{"formula": "Ag5GeO4", "sg": "P2_1/c", "xc": "r2SCAN meta-GGA", "effective mass of electrons [m0]": 0.67}
{"formula": "AgGaSnO4", "sg": "I-4", "xc": "r2SCAN meta-GGA", "effective mass of electrons [m0]": 0.31}
{"formula": "zinc aluminate spinel", "sg": "Fd-3m", "xc": "r2SCAN+rVV10", "effective mass of electrons [m0]": 0.38}
{"formula": "YLuPBiO8", "sg": "I-4m2", "xc": "GGA-PBEsol", "effective mass of electrons [m0]": 0.56}
{"formula": "Hf2AcLiN4", "sg": "Cmcm", "xc": "r2SCAN meta-GGA", "effective mass of electrons [m0]": 0.36}
{"formula": "YAgW2O8", "sg": "P1", "xc": "r2SCAN meta-GGA", "effective mass of electrons [m0]": 1.90}
{"formula": "AgLi3H4Se2S2", "sg": "P1", "case": "superlattice with 1/1 periodicity", "xc": "rSCAN", "effective mass of electrons [m0]": 0.41}
{"formula": "RbTl(SH)2", "sg": "I4/m", "xc": "r2SCAN meta-GGA", "effective mass of electrons [m0]": 0.33}
{"formula": "Pb2Mg2Rb3Cs", "sg": "Pm", "xc": "r2SCAN meta-GGA", "effective mass of electrons [m0]": 0.13}
{"formula": "AmNaP2S6", "sg": "P-1", "xc": "r2SCAN meta-GGA", "effective mass of electrons [m0]": 11.00}
{"formula": "SnPb3SeSTe2", "sg": "Cm", "case": "superlattice with 1/1 periodicity", "xc": "r2SCAN meta-GGA", "effective mass of electrons [m0]": 0.22}
{"formula": "RbNaReH9", "sg": "Pnma", "xc": "r2SCAN meta-GGA", "effective mass of electrons [m0]": 3.80}
{"formula": "C14H13N3O7", "sg": "P-1", "xc": "r2SCAN+rVV10", "effective mass of electrons [m0]": 22.00}
{"formula": "PbLiF3", "sg": "R3m", "xc": "GGA-PBEsol", "effective mass of electrons [m0]": 0.43}
{"formula": "In2NaKAs2", "sg": "P2_1/m", "case": "superlattice with 2/2 periodicity", "xc": "DFT-LDA", "remark": "doubtful: the gap is so narrow that the bands may be inverted", "effective mass of electrons [m0]": 0.09}
{"formula": "Sr2SeCl2", "sg": "R-3m", "xc": "r2SCAN+rVV10", "effective mass of electrons [m0]": 0.66}